formula; symmetry; case; functional; remark; result
ZrGeSe3S; Cmc21, orthorhombic; T = 300 K; r²SCAN+rVV10; -; "lattice thermal conductivity (a) 16 W/(m K); lattice thermal conductivity (b) 1.4 W/(m K); lattice thermal conductivity (c) 4.0 W/(m K)"
tetragonal PdO; P42/mmc; at 300 K; r2SCAN; -; "frequency below which heat is carried in 100 nm grains (50%) 131 cm-1; frequency below which heat is carried in 100 nm grains (90%) 237 cm-1"
SrPdF4; I4/mcm, tetragonal; -; r2SCAN; By 300 K the gap moves by over half of itself, which is too much for a theory of second order; "Frohlich coupling (hole) 9.7; Frohlich coupling (electron) 5.8"
Ag3(SO4)F; P-43m; -; r2SCAN; -; "strongest Raman line 965 cm-1; strongest Raman line percent of area 59; strongest Raman line efficiency 240 ×10⁻⁹ per cm per sr; total Raman efficiency 400 ×10⁻⁹ per cm per sr; mean electronic permittivity 3.43"